Calculated properties

DFT-r2SCAN predicts that MgCuTe2 in #38 has a unit cell volume of 201.3 Å³ and a number of formula units Z of 2.